Simulation summary

According to r²SCAN+SOC, Fr2KZrOF5 [I4mm] has a valence split off energy of 0.10 eV, a valence spin splitting of 1 meV and a conduction spin splitting of 0.00 meV.

According to r²SCAN+SOC, Sr3BiI3 [Pm-3m] has a valence split off energy of 1.61 eV, a valence spin splitting of 0.00 meV, a valence spin splitting coefficient α of 0.00 eV Å, a conduction spin splitting of 0.00 meV and a conduction spin splitting coefficient α of 0.00 eV Å.

At the r²SCAN+SOC level, SrPo [Fm-3m] shows a valence split off energy of 2.62 eV, a valence spin splitting of 0.00 meV, a valence spin splitting coefficient α of 0.00 eV Å, a conduction spin splitting of 0.00 meV and a conduction spin splitting coefficient α of 0.00 eV Å.

At the r²SCAN+SOC level, ordered Cd$_{0.5}$Zn$_{0.5}$GeAs$_{2}$ [I-4] shows a valence split off energy of 0.31 eV, a valence spin splitting of 2 meV, a valence spin splitting coefficient α of 0.24 eV Å and a conduction spin splitting of 0.00 meV.

According to r²SCAN+SOC, K$_{4}$Ca(CN$_{2}$)$_{3}$ [Im-3m] has a valence split off energy of 0.013 eV, a valence spin splitting of 0.00 meV, a valence spin splitting coefficient α of 0.00 eV Å, a conduction spin splitting of 0.00 meV and a conduction spin splitting coefficient α of 0.00 eV Å.

According to r²SCAN+SOC, KSr2AcSe4 [P2/m] has a valence split off energy of 0.32 eV, a valence spin splitting of 0.00 meV, a valence spin splitting coefficient α of 0.00 eV Å, a conduction spin splitting of 0.00 meV and a conduction spin splitting coefficient α of 0.00 eV Å.

According to r²SCAN+SOC, Ca$_{2}$CdAs$_{2}$ [Cmc2$_{1}$] has a valence split off energy of 0.24 eV, a valence spin splitting of 0.00 meV, a valence spin splitting coefficient α of 0.15 eV Å and a conduction spin splitting of 0.00 meV.

According to r²SCAN+SOC, Fr$_{3}$KCl$_{4}$ [Cmmm] has a valence split off energy of 0.58 eV, a valence spin splitting of 0.00 meV, a valence spin splitting coefficient α of 0.00 eV Å, a conduction spin splitting of 0.00 meV and a conduction spin splitting coefficient α of 0.00 eV Å.

At the r²SCAN+SOC level, NaCu$_{3}$TiS$_{4}$ [P-43m] shows a valence split off energy of 0.062 eV, a valence spin splitting of 0.00 meV and a conduction spin splitting of 0.00 meV.

At the r²SCAN+SOC level, Sc$_{2}$Se$_{3}$ [Immm] shows a valence split off energy of 0.43 eV, a valence spin splitting of 0.00 meV, a valence spin splitting coefficient α of 0.00 eV Å, a conduction spin splitting of 0.00 meV and a conduction spin splitting coefficient α of 0.00 eV Å.

At the r²SCAN+SOC level, stannite Cu$_{2}$ZnSiTe$_{4}$ [I-42m] shows a valence split off energy of 0.54 eV, a valence spin splitting of 0.00 meV, a valence spin splitting coefficient α of 0.14 eV Å, a conduction spin splitting of 21 meV and a conduction spin splitting coefficient α of 0.54 eV Å.

At the r²SCAN+SOC level, BaRhF$_{5}$ [C2/c] shows a valence split off energy of 0.15 eV, a valence spin splitting of 0.00 meV, a valence spin splitting coefficient α of 0.00 eV Å, a conduction spin splitting of 0.00 meV and a conduction spin splitting coefficient α of 0.00 eV Å.

According to r²SCAN+SOC, Ba$_{2}$HgO$_{3}$ [R-3m] has a valence split off energy of 0.17 eV, a valence spin splitting of 0.00 meV, a valence spin splitting coefficient α of 0.00 eV Å, a conduction spin splitting of 0.00 meV and a conduction spin splitting coefficient α of 0.00 eV Å.